r2SCAN meta-GGA gives tetragonal LaMnCoGe2 (P4/nmm, No. 129) a largest atomic moment of 3.77 μB, a magnetisation of 0.00 T, a size of the spin polarisation at Fermi level of 0.0 % and a lead of parallel spins over the best other order of -86 meV per magnetic atom.